First-principles data

With r²SCAN, we obtain for Sn2GaInAu4 in Imma a states at the Fermi level per eV per atom of its element (Sn 5p) of 0.61.
Calculations on TaAg2Se4 in P-42m with r²SCAN+rVV10 yield a states at the Fermi level per eV per atom of its element (Ag 4d) of 0.43, a states at the Fermi level per eV per atom of its element (Ta 5d) of 0.16 and a states at the Fermi level per eV per atom of its element (Se 4p) of 1.10.
Calculations on InIr4Y5 in P4/mmm with r²SCAN yield a states at the Fermi level per eV per atom of its element (Y 4d) of 0.22, a states at the Fermi level per eV per atom of its element (Ir 5d) of 0.41, a states at the Fermi level per eV per atom of its element (In 5s) of 0.042 and a states at the Fermi level per eV per atom of its element (In 5p) of 0.43.
Calculations on BaTaTeO6 in P-31c with r²SCAN yield a states at the Fermi level per eV per atom of its element (Ba 5d) of 0.038, a states at the Fermi level per eV per atom of its element (Ta 5d) of 0.35, a states at the Fermi level per eV per atom of its element (Te 5s) of 0.66, a states at the Fermi level per eV per atom of its element (Te 5p) of 0.022 and a states at the Fermi level per eV per atom of its element (O 2p) of 0.19.
Calculations on GaPt7Ca2Si3 in I-4m2 with r²SCAN yield a states at the Fermi level per eV per atom of its element (Ca 3d) of 0.15, a states at the Fermi level per eV per atom of its element (Pt 5d) of 0.15, a states at the Fermi level per eV per atom of its element (Ga 4s) of 0.021, a states at the Fermi level per eV per atom of its element (Ga 4p) of 0.14 and a states at the Fermi level per eV per atom of its element (Si 3p) of 0.33.
Calculations on NbTiCAs in P6_3mc with r²SCAN yield a states at the Fermi level per eV per atom of its element (Ti 3d) of 0.34, a states at the Fermi level per eV per atom of its element (Nb 4d) of 0.36, a states at the Fermi level per eV per atom of its element (C 2p) of 0.035, a states at the Fermi level per eV per atom of its element (As 4s) of 0.009 and a states at the Fermi level per eV per atom of its element (As 4p) of 0.057.
Calculations on ZnPtPdY in R3m with r²SCAN yield a states at the Fermi level per eV per atom of its element (Y 4d) of 0.64, a states at the Fermi level per eV per atom of its element (Pd 4d) of 0.13, a states at the Fermi level per eV per atom of its element (Pt 5d) of 0.17 and a states at the Fermi level per eV per atom of its element (Zn 3d) of 0.010.
Calculations on Cr2ScMnSe6 in R3 with r²SCAN yield a states at the Fermi level per eV per atom of its element (Mn 3d) of 0.57, a states at the Fermi level per eV per atom of its element (Sc 3d) of 0.18, a states at the Fermi level per eV per atom of its element (Cr 3d) of 0.29 and a states at the Fermi level per eV per atom of its element (Se 4p) of 0.36.
With r²SCAN, we obtain for SmZnSn in P63/mmc a states at the Fermi level per eV per atom of its element (Sm 5d) of 0.32, a states at the Fermi level per eV per atom of its element (Zn 3d) of 0.005, a states at the Fermi level per eV per atom of its element (Sn 5s) of 0.006 and a states at the Fermi level per eV per atom of its element (Sn 5p) of 0.099.
With r²SCAN, we obtain for Zn2ScLa6 in C2/m a states at the Fermi level per eV per atom of its element (La 5d) of 1.05, a states at the Fermi level per eV per atom of its element (La 4f) of 0.13, a states at the Fermi level per eV per atom of its element (Sc 3d) of 1.14 and a states at the Fermi level per eV per atom of its element (Zn 3d) of 0.012.
With r²SCAN, we obtain for Ga2Ti4CN in P-3m1 a states at the Fermi level per eV per atom of its element (Ti 3d) of 0.77, a states at the Fermi level per eV per atom of its element (Ga 4s) of 0.014, a states at the Fermi level per eV per atom of its element (Ga 4p) of 0.12, a states at the Fermi level per eV per atom of its element (C 2p) of 0.025 and a states at the Fermi level per eV per atom of its element (N 2p) of 0.018.
Calculations on RhNi2Co in I-4m2 with r²SCAN yield a states at the Fermi level per eV per atom of its element (Co 3d) of 0.74, a states at the Fermi level per eV per atom of its element (Ni 3d) of 0.82 and a states at the Fermi level per eV per atom of its element (Rh 4d) of 0.52.
Calculations on Zn3RuSc2 in R-3m with r²SCAN yield a states at the Fermi level per eV per atom of its element (Sc 3d) of 0.85, a states at the Fermi level per eV per atom of its element (Ru 4d) of 0.46 and a states at the Fermi level per eV per atom of its element (Zn 3d) of 0.014.
With r²SCAN, we obtain for Cs(Cl2)(NO3)2 in P-1 a states at the Fermi level per eV per atom of its element (N 2p) of 0.001, a states at the Fermi level per eV per atom of its element (Cl 3p) of 0.14 and a states at the Fermi level per eV per atom of its element (O 2p) of 0.86.
Calculations on HSeF in P1 with r²SCAN+rVV10 yield a states at the Fermi level per eV per atom of its element (H 1s) of 0.00, a states at the Fermi level per eV per atom of its element (Se 4p) of 0.008 and a states at the Fermi level per eV per atom of its element (F 2p) of 0.00.
Calculations on NiNb in R-3m with r²SCAN yield a states at the Fermi level per eV per atom of its element (Nb 4d) of 0.93 and a states at the Fermi level per eV per atom of its element (Ni 3d) of 0.67.
With r²SCAN, we obtain for InCoMn2C in P4/mmm a states at the Fermi level per eV per atom of its element (Mn 3d) of 0.33, a states at the Fermi level per eV per atom of its element (Co 3d) of 0.66, a states at the Fermi level per eV per atom of its element (In 5s) of 0.044, a states at the Fermi level per eV per atom of its element (In 5p) of 0.13 and a states at the Fermi level per eV per atom of its element (C 2p) of 0.24.
With r²SCAN, we obtain for LaMgAgGa in F-43m a states at the Fermi level per eV per atom of its element (La 5d) of 0.67, a states at the Fermi level per eV per atom of its element (La 4f) of 0.10, a states at the Fermi level per eV per atom of its element (Ag 4d) of 0.042, a states at the Fermi level per eV per atom of its element (Ga 4s) of 0.024 and a states at the Fermi level per eV per atom of its element (Ga 4p) of 0.49.
With r²SCAN, we obtain for ZrTiPd6 in P4/mmm a states at the Fermi level per eV per atom of its element (Zr 4d) of 0.17, a states at the Fermi level per eV per atom of its element (Ti 3d) of 1.12 and a states at the Fermi level per eV per atom of its element (Pd 4d) of 0.048.
With r²SCAN, we obtain for Bi2SnTi6 in P-62m a states at the Fermi level per eV per atom of its element (Ti 3d) of 0.53, a states at the Fermi level per eV per atom of its element (Sn 5s) of 0.002, a states at the Fermi level per eV per atom of its element (Sn 5p) of 0.028, a states at the Fermi level per eV per atom of its element (Bi 6s) of 0.001 and a states at the Fermi level per eV per atom of its element (Bi 6p) of 0.030.
With r²SCAN, we obtain for Ag12Sb4S13 in I-43m a states at the Fermi level per eV per atom of its element (Ag 4d) of 0.60, a states at the Fermi level per eV per atom of its element (Sb 5s) of 0.073, a states at the Fermi level per eV per atom of its element (Sb 5p) of 0.20 and a states at the Fermi level per eV per atom of its element (S 3p) of 1.18.
Calculations on InAuCa2 in P4/mmm with r²SCAN yield a states at the Fermi level per eV per atom of its element (Ca 3d) of 0.48, a states at the Fermi level per eV per atom of its element (Au 5d) of 0.057, a states at the Fermi level per eV per atom of its element (In 5s) of 0.052 and a states at the Fermi level per eV per atom of its element (In 5p) of 0.73.
Calculations on Au3Pd3Ca2 in Pmmm with r²SCAN yield a states at the Fermi level per eV per atom of its element (Ca 3d) of 0.13, a states at the Fermi level per eV per atom of its element (Pd 4d) of 0.064 and a states at the Fermi level per eV per atom of its element (Au 5d) of 0.020.
With r²SCAN, we obtain for RuZr3 in Cmcm a states at the Fermi level per eV per atom of its element (Zr 4d) of 1.17 and a states at the Fermi level per eV per atom of its element (Ru 4d) of 0.54.
With r²SCAN, we obtain for Ni4Y3Si4 in Immm a states at the Fermi level per eV per atom of its element (Y 4d) of 0.69, a states at the Fermi level per eV per atom of its element (Ni 3d) of 0.59 and a states at the Fermi level per eV per atom of its element (Si 3p) of 0.41.
With r²SCAN+rVV10, we obtain for Rh2Y6AsTe3 in C2/m a states at the Fermi level per eV per atom of its element (Y 4d) of 0.79, a states at the Fermi level per eV per atom of its element (Rh 4d) of 0.14, a states at the Fermi level per eV per atom of its element (As 4s) of 0.007, a states at the Fermi level per eV per atom of its element (As 4p) of 0.17, a states at the Fermi level per eV per atom of its element (Te 5s) of 0.011 and a states at the Fermi level per eV per atom of its element (Te 5p) of 0.10.
With r²SCAN, we obtain for RuV12Si3 in Pmmm a states at the Fermi level per eV per atom of its element (V 3d) of 0.99, a states at the Fermi level per eV per atom of its element (Ru 4d) of 0.34 and a states at the Fermi level per eV per atom of its element (Si 3p) of 0.12.
Calculations on ordered Ta0.5Nb0.5 in Cmmm with r²SCAN yield a states at the Fermi level per eV per atom of its element (Ta 5d) of 1.18 and a states at the Fermi level per eV per atom of its element (Nb 4d) of 1.10.
Calculations on Al2La in P6_3/mmc with r²SCAN yield a states at the Fermi level per eV per atom of its element (La 5d) of 1.02, a states at the Fermi level per eV per atom of its element (La 4f) of 0.13 and a states at the Fermi level per eV per atom of its element (Al 3p) of 0.41.
With r²SCAN, we obtain for MnNbAs in Pnma a states at the Fermi level per eV per atom of its element (Nb 4d) of 0.72, a states at the Fermi level per eV per atom of its element (Mn 3d) of 0.49, a states at the Fermi level per eV per atom of its element (As 4s) of 0.013 and a states at the Fermi level per eV per atom of its element (As 4p) of 0.076.
With r²SCAN, we obtain for Mg2Ba13 in P-1 a states at the Fermi level per eV per atom of its element (Ba 5d) of 0.78.
Calculations on Rh4Mg2Si3 in Cmce with r²SCAN yield a states at the Fermi level per eV per atom of its element (Rh 4d) of 0.44 and a states at the Fermi level per eV per atom of its element (Si 3p) of 0.33.